Computed values

| formula | symmetry | system | functional | coherence (tunnelling) conductivity normalised to total κ_L at 300 K (BTE, MLIP force constants) [%] | relative weight of the four-phonon channel in the scattering of phonons that carry heat, from MLIP-based Boltzmann transport at 300 K [%] | thermal-conductivity-weighted median phonon mean free path at 300 K from the BTE with a machine-learning interatomic potential [nm] | lattice thermal conductivity along the a axis at 300 K from the Boltzmann transport equation with a machine learning interatomic potential [W/(m K)] | MLIP-BTE κ_l ∥ b at 300 K [W/(m K)] | lattice contribution to the c-axis thermal conductivity at 300 K from Boltzmann transport theory with a machine learning potential (MLP) [W/(m K)] |
|---|---|---|---|---|---|---|---|---|---|
| trigonal AgAuCuNbTe₄ | P3m1 | temperature: 300 | Boltzmann equation in PET-MAD, on a structure that the potential relaxed and DFT didn't | 4.27 | 16.0 | 128.0 | 1.63 | 1.63 | 1.57 |